First-principles data

LDA run on NaO [#64] finished: bulk modulus = 60 GPa
r2SCAN shifted to the HSE06 gap run on Ba4OF6 [#137] finished: refractive index at 589 nm (across c) = 1.58, refractive index at 589 nm (along c) = 1.57
r²SCAN run on wurtzite GaN [#186], carbon dopant on a gallium site neighboring an indium dopant on a gallium site finished: transition level above valence band (+2/+1) = -0.01 eV, transition level above valence band (+1/0) = 2.29 eV
r²SCAN run on K3MgIr2O9 [P63/mmc] finished: states at Fermi level with spin-orbit coupling = 0.24 per eV per atom, cohesive energy with spin-orbit coupling = 4.28 eV/atom